Computed values

crystal & method & result \\
\hline
Pm$\bar{3}$m YPt$_{3}$(111) on an I4$_{1}$md NbP(101) substrate, coincidence cell 2 & r2SCAN+rVV10 & W$_{sep}$ 3.32 J m-2; shortest nearest-neighbor distance across the interface 2.25 Å; ΔΦ (YPt$_{3}$ relative to NbP) -0.110 eV \\
P6/mmm NbAu$_{2}$(11$\bar{2}$0) on a Pm$\bar{3}$m LaZn(100) substrate, coincidence cell 3 & r2SCAN+rVV10 & W$_{sep}$ 3.33 J m-2; shortest nearest-neighbor distance across the interface 2.49 Å; ΔΦ (NbAu$_{2}$ relative to LaZn) 0.881 eV \\
Fm$\bar{3}$m ZrO$_{2}$(111) on a P6$_{3}$/mmc GaS(0001) substrate & r2SCAN+rVV10 & W$_{sep}$ 0.46 J m-2; shortest nearest-neighbor distance across the interface 3.20 Å; interface dipole 0.70 eV \\
I4/mmm La$_{2}$O$_{2}$Te(103) on a Fm$\bar{3}$m TbN(100) substrate & r2SCAN+rVV10 & W$_{sep}$ 0.953 J m-2; shortest nearest-neighbor distance across the interface 2.29 Å; interface dipole 0.236 eV \\